Simulation summary

Cu2CdPbS2Se2 (C2), +3.6% shear strain between [010] and [100]
functional: PET-MAD-S 1.6 (machine-learned potential)
lowest Γ-point phonon frequency excluding acoustic modes (imaginary reported as negative): 57.58 cm⁻¹

Co10Ge3O16 (R-3m, no. 166)
functional: r2SCAN+U+rVV10
modulus of rigidity: 80 GPa
modulus of elasticity in tension: 210 GPa

Mo3N2(10-12) surface (P6_3/mmc, no. 194)
functional: DFT-r2SCAN
E_surf: 2.85 J/m2

SnGeWOx glass (Sn:Ge:W = 50:30:20)
functional: r2SCAN+rVV10
remark: a learned potential made the glass
Cahill-Watson-Pohl minimum thermal conductivity at T = 300 K: 0.71 W m⁻¹ K⁻¹
high-temperature limit of the Cahill-Pohl minimum thermal conductivity: 0.76 W m⁻¹ K⁻¹
longitudinal sound speed c_L: 3.80 km s⁻¹
v_T: 2.15 km s⁻¹

RhScY2 (Imm2, no. 44)
functional: DFT-r2SCAN
second-order elastic constant C11: 131 GPa
second-order elastic constant C12: 30.0 GPa
second-order elastic constant C13: 53.7 GPa
second-order elastic constant C22: 97.7 GPa
second-order elastic constant C23: 35.6 GPa
second-order elastic constant C33: 97.2 GPa

ZrVS2Se2 (P-3m1)
functional: rev-vdW-DF2
cell volume per atom: 21.2 Å3/atom

LiHF2 (R-3m)
functional: SCAN+rVV10
E_f: -2.52 eV/atom
expt.: formation enthalpy = -945.3 kJ/mol (298 K)

V2GaLaO8 (P-3m1, no. 164)
functional: DFT-r2SCAN
zz component of the La electric-field-gradient tensor in its principal axis system: -32.2 ×10²¹ V/m²
lanthanum electric field gradient (EFG) asymmetry parameter: 0.00
magnitude of e²qQ/h at the La site: 161 MHz
highest-frequency La NQR line: 34.4 MHz
zz component of the Ga electric-field-gradient tensor in its principal axis system: -2.34 ×10²¹ V/m²
gallium electric field gradient (EFG) asymmetry parameter: 0.00